Calculated properties

| Compound | Symmetry | Case | Method | Result |
|---|---|---|---|---|
| Co₆Al₅Si | Cmmm | - | DFT-r2SCAN | Si-site V_zz -0.34 ×10²¹ V/m²; EFG asymmetry (Si) 0.37 |
| MgV(CO₃)₂ | R3̄ | at 300 K | r2SCAN+U | κ_lat (a axis) 19 W/mK; lattice thermal conductivity κ_l in the b direction 19 W/mK; κ_lat (c axis) 15 W/mK |